monoclinic intermetallic TaRh2 (C2/m) by OFR2 (remark: doubtful: it includes the strain energy of another functional's geometry) => energy relative to the Pnma structure 11.84 meV/atom